{"formula": "Sr4TeSeH4", "sg": "P2/m", "xc": "PBEsol", "remark": "doubtful: it relaxed to a cell whose proportions differ from the given one's by over 8%", "volume of the unit cell [Å³]": 206.8, "number of atoms in the cell": 10, "volume per atom [Å³]": 20.68}
{"formula": "tetragonal Ag-Rh-Zn compound Ag₂Rh₃Zn", "sg": "P4/mmm", "xc": "PET-OMat-S (machine-learned potential)", "unit cell volume [Å³]": 91.40, "number of atoms in the cell": 6}